Simulation summary

r²SCAN with HSE06 band edges gives a Cl-on-S substitution (Cl_S) in ZnP2S6 (#15) (site 8f at 0.11 0.09 0.59, in the growth that favours it most) a formation energy with Fermi level in mid gap of 1.04 eV.